Crystal  Symmetry  System  Functional  Remark  Result
Mg2Mn2Ta2O9  P-3c1  at 600 K  r2SCAN+U  -  lattice thermal conductivity 2.9 W/(m·K); kL (no isotope scattering) 2.9 W/(m·K); lattice thermal conductivity at a grain size of 100 nm 2.3 W/(m·K); lattice thermal diffusivity 0.84 mm²/s; heat capacity at constant volume (Cv) 3.40 MJ/(m³ K); mode-heat-capacity-weighted average anharmonic linewidth as a percentage of frequency 5.3
AgK₄At₃  Cmmm  -  r2SCAN+rVV10  -  effective electron mass in the c direction 0.29 m0; electron effective mass along b 0.68 m0; conduction-band effective mass along a 1.4 m0
Ni₃Ba₄C₅  C2/m  -  HSE06  -  calculated bandgap 0.00 eV
(100)-oriented Ta₄HfBa₃O₁₅ surface  P4/mbm  against: InP  r2SCAN+rVV10  a learned potential puts a cut that couldn't be used 0.41 J/m² lower  surface semi-local DFT ionization potential (IP) 6.16 eV; surface EA (semi-local DFT) 3.41 eV
Zn₂Ca₃Sr  P4mm  -  r2SCAN  -  E_form -0.15 eV per atom
BiIn₃Mg₃  Cmmm  -  r2SCAN+rVV10  -  total magnetic moment per atom 0.00 Bohr magnetons per atom
rubidium phosphinate (RbH₂PO₂)  Pnma  holes in the valence band  r2SCAN + spin-orbit coupling  The holes are so heavy that they may hop rather than move in bands, which the calculation assumes  S (900 K, doping 1e+18 cm⁻³) 822 μV/K; S (900 K, doping 1e+19 cm⁻³) 624 μV/K; S (900 K, doping 1e+20 cm⁻³) 425 μV/K; S (900 K, doping 1e+21 cm⁻³) 223 μV/K
In₂CuBa₈  C2/m  -  r2SCAN  -  resistivity–mean free path product along the worst axis 126 ×10⁻¹⁶ Ω m²
MnCrV₄  P4/mmm  -  r2SCAN  -  E_form -0.06 eV per atom
rutile ruthenia  -  Ru-site Na, 1 in 8  SOGGA  -  ΔE_sub -0.20 eV
Li2SrSnBr6  C2/c  -  r2SCAN+rVV10  -  hull distance 57 meV atom⁻¹; energy of cohesion 3.37 eV per atom; ρ 3.69 g/cc; formation energy with SOC -1.612 eV per atom
Ru₅Ti₄Y  P4/mmm  -  r2SCAN  -  Y 4d projected DOS at the Fermi level (states/eV per Y atom) 0.30; Ti 3d projected DOS at the Fermi level (states/eV per Ti atom) 0.21; Ru 4d projected DOS at the Fermi level (states/eV per Ru atom) 0.16
TaCuRb₂S₄  Fddd  at 300 K  r2SCAN+rVV10  -  median heat-carrier speed in the most thermally conductive direction 1.5 km s⁻¹; median τ of heat-carrying phonons along the κ_max direction 4.5 ps
C₂₀H₂₈N₆O₆  P1̄  -  r2SCAN+rVV10 shifted to the HSE06 gap  -  static index of refraction (electronic only) 1.68; high-frequency dielectric constant ε∞ 2.82; real part of the complex refractive index at 589 nm 1.71; long-wavelength Δn 0.286; birefringence at 589 nm 0.314; V-number 33
AuCuRbCl₆  P1  -  r2SCAN+U+rVV10  -  minimum Cu–Cl interatomic distance 2.20 Å; minimum Au–Cl interatomic distance 2.27 Å; minimum Rb–Cl interatomic distance 3.26 Å
PtRu₂Ta₃  Pmma  -  r2SCAN  -  mean Ta Bader volume 13.5 Å3; mean Ru Bader volume 17.9 Å3; mean Pt Bader volume 19.7 Å3
NiCo3S4  I-42m  -  r2SCAN+rVV10  -  average volume per atom 16.8 Å3/atom
V₂Ca₂BaO₈  R3̄  electron carriers  HSE06 + spin-orbit coupling  The electrons are so heavy that they may hop rather than move in bands, which the calculation assumes  S (900 K, doping 1e+18 cm⁻³) -857 μV/K; S (900 K, doping 1e+19 cm⁻³) -658 μV/K; S (900 K, doping 1e+20 cm⁻³) -460 μV/K; S (900 K, doping 1e+21 cm⁻³) -262 μV/K
PtPb4 on diamond(001)  -  -  r2SCAN  -  interfacial energy per unit area (γ_int) 4.37 J m-2
Ta2AgGa5  P4/mmm  -  SevenNet-0 (machine-learned potential)  -  C11 103.0 GPa; C12 115.9 GPa; C13 74.22 GPa; C33 136.3 GPa; C44 -20.10 GPa
Sr2CoRh2  P-3m1  -  r2SCAN  -  total magnetic moment per atom 0.00 Bohr magnetons per atom
Pt₃Sr₃Si  C2/m  -  r2SCAN  -  resistivity–mean free path product along the worst axis 64.0 ×10⁻¹⁶ Ω m²
film of Ba₂SnO₄(001) on Ba₅Ta₄O₁₅(0001)  -  -  r2SCAN+rVV10 with HSE06 band edges  -  VBO (Ba₂SnO₄ − Ba₅Ta₄O₁₅) 0.934 eV; CBO (Ba₂SnO₄ − Ba₅Ta₄O₁₅) 1.01 eV
Au₂AgCuPd₄  P4/mmm  -  r2SCAN  -  C_abs/V of a small sphere in water (400–700 nm) 21 μm²/μm³; C_abs/V of a small sphere in water (700–1350 nm) 5.1 μm²/μm³